According to r2SCAN+U, SrCr2SnO6 (space group R3) (at 600 K) has a frequency below which heat is carried (50%) of 63 cm-1 and a frequency below which heat is carried (90%) of 135 cm-1.
At the DFT-r2SCAN level, cubic BP (for T = 600 K) shows a frequency below which heat is carried (50%) of 186 cm-1 and a frequency below which heat is carried (90%) of 354 cm-1.